We ran r²SCAN+rVV10 on orthorhombic BiInO<sub>3</sub> (010) covered by cubic Cu (110) and found that its shortest interatomic distance across the interface is 1.94 angstrom and its dipole potential step across the interface is 0.186 eV. We ran r²SCAN+rVV10 on cubic RbF (100) covered by orthorhombic NiSb<sub>2</sub> (101) and found that its shortest interatomic distance across the interface is 3.69 angstrom and its dipole potential step across the interface is 0.42 eV. When hexagonal AlN (10-10) covered by cubic NiAl (110) is calculated with r²SCAN+rVV10, the shortest interatomic distance across the interface is 1.97 angstrom and the dipole potential step across the interface is 0.808 eV. When Pm-3m CuAu3(100) on P42/nmc HgI2(001) is calculated with r²SCAN+rVV10, the shortest interatomic distance across the interface is 2.58 angstrom and the dipole potential step across the interface is 0.413 eV. When Fm-3m Ir(110) on Pnma Sn2S3(101) is calculated with r²SCAN+rVV10, the shortest interatomic distance across the interface is 2.22 angstrom and the dipole potential step across the interface is 0.673 eV. We ran r²SCAN+rVV10 on InSe (0001) [P-6m2] covered by tetragonal V<sub>3</sub>B<sub>2</sub> (100) and found that its shortest interatomic distance across the interface is 2.04 angstrom and its dipole potential step across the interface is -1.50 eV. We ran r²SCAN+rVV10 on tetragonal ZrO<sub>2</sub> (101) covered by hexagonal ThNi<sub>2</sub> (0001) and found that its shortest interatomic distance across the interface is 1.91 angstrom and its dipole potential step across the interface is 0.84 eV. We ran r²SCAN+rVV10 on cubic AlAs (110) covered by cubic LaBi (100) and found that its shortest interatomic distance across the interface is 2.74 angstrom and its dipole potential step across the interface is -0.609 eV.